compound	symmetry	theory	remark	result
strontium palladium plutonium oxide (Sr2PdPuO6)	R-3	HSE06 hybrid DFT	-	computed lowest direct bandgap 2.04 eV
Ca-La-Pd compound CaLaPd2	Amm2	r2SCAN meta-GGA	metallic, and in good metals electrons carry most of the heat	bulk/shear modulus ratio 2.67; speed of sound (longitudinal) 3.72 km s⁻¹; transverse wave speed cT 1.86 km s⁻¹; mean acoustic wave velocity 2.08 km s⁻¹; Debye temperature (ΘD) 214 K; minimal lattice thermal conductivity (k_min) 0.49 W m⁻¹ K⁻¹